Simulation summary

We ran r2SCAN+U on orthorhombic CuNiO2 (Cmmm, #65) and found that its unit cell volume (Z = 2) is 74.72 Å³ and its volume per atom is 9.340 Å³.
When orthorhombic PdPtTe4 (Pca2_1, #29) is calculated with MACE-MPA-0 (machine-learned potential), the unit cell volume (Z = 4) is 602.2 Å³ and the volume per atom is 25.09 Å³.
When AlIr2Sn2 (P-3m1) is calculated with MACE-MPA-0 (machine-learned potential), the unit cell volume is 91.47 Å³, the number of atoms in the cell is 5 and the volume per atom is 18.29 Å³.
When L12 Fe3Ni (Pm-3m, #221) is calculated with DFT (PBEsol) (remark: doubtful), the unit cell volume is 43.51 Å³ and the number of formula units Z is 1.
When hexagonal YRu3B2 (P6/mmm, #191) is calculated with DFT-LDA, the unit cell volume is 75.33 Å³ and the number of atoms in the cell is 6.
When dyscrasite (Ag3Sb) (Pmm2, #25) is calculated with DFT (PBEsol), the unit cell volume is 75.31 Å³ and the number of formula units Z is 1.
When hexagonal Hf5ZrO6 (P-6, #174) is calculated with DFT (r2SCAN), the unit cell volume is 150.3 Å³, the number of formula units Z is 1 and the volume per atom is 12.52 Å³.
When orthorhombic BaSr2O3 (Immm, #71) is calculated with DFT (r2SCAN), the unit cell volume (12 atoms) is 222.5 Å³ and the volume per atom is 18.54 Å³.
When YScAlN3 (P3m1) is calculated with PET-OMAD-S (machine-learned potential), the unit cell volume is 67.24 Å³ and the number of formula units Z is 1.
We ran DFT-LDA on hexagonal SbTe (P6_3/mmc, #194) and found that its unit cell volume is 148.3 Å³ and its number of atoms in the cell is 4.
We ran DFT (r2SCAN) on tetragonal Y2Ni3PtGa4 (P-4m2, #115) and found that its unit cell volume (Z = 1) is 164.4 Å³ and its volume per atom is 16.44 Å³.
We ran SevenNet-l3i5 (machine-learned potential) on cubic V6PdPt (Pm-3, #200) and found that its unit cell volume is 111.3 Å³ and its number of atoms in the cell is 8.
We ran DFT (r2SCAN) on trigonal Li2TcCl6 (P-31m, #162) and found that its unit cell volume is 184.8 Å³ and its number of formula units Z is 1.
We ran DFT (PBEsol) on CaZnAsI (Pmm2) and found that its unit cell volume is 135.6 Å³ and its number of formula units Z is 1.
We ran DFT (PBEsol) on rhombohedral CdScSe2 (R-3m, #166) and found that its unit cell volume (hexagonal axes) is 264.1 Å³ and its number of atoms in the cell is 12.
When orthorhombic Ca2CuO3 (Immm, #71) is calculated with DFT (PBEsol), the unit cell volume is 146.5 Å³, the number of atoms in the cell is 12 and the volume per atom is 12.21 Å³.